{"formula": "ZrSn2Se6", "sg": "P-31m", "xc": "r2SCAN+rVV10", "volume [Å³ per atom]": 27}
{"formula": "Li6PO5I", "sg": "F-43m, cubic", "case": "+1% biaxial strain in the (001) plane", "xc": "GW (G0W0@HSE06)", "theoretical minimum direct band gap [eV]": 8.294}
{"formula": "Mg30NbVO32", "sg": "P4/mmm, tetragonal", "xc": "r2SCAN+U", "incompressibility [GPa]": 168}
{"formula": "TlFeBr3", "sg": "Pnma, orthorhombic", "xc": "HSE06", "theoretical smallest direct gap [eV]": 3.64, "theoretical fundamental gap including spin–orbit effects [eV]": 3.05}
{"formula": "NaPu(PO4)2", "sg": "C2/m, monoclinic", "xc": "r2SCAN+U", "avg. Bader vol. (Na) [Å^3]": 9.6, "avg. Bader vol. (Pu) [Å^3]": 14.8, "avg. Bader vol. (P) [Å^3]": 3.0, "avg. Bader vol. (O) [Å^3]": 17.2}
{"formula": "Ca3MgSn12", "sg": "P4/mmm, tetragonal", "xc": "r²SCAN", "g(E_F) [per eV per atom]": 0.33}
{"formula": "LaIr4Ge6", "sg": "I-42m, tetragonal", "xc": "r²SCAN", "formation energy from the elements [eV atom⁻¹]": -0.5}
{"formula": "antifluorite dimagnesium carbide", "case": "-2% uniaxial strain along [111]", "xc": "PBEsol", "E_strain [meV per atom]": 2.589, "σ_uniaxial (tensile > 0) [GPa]": -3.175}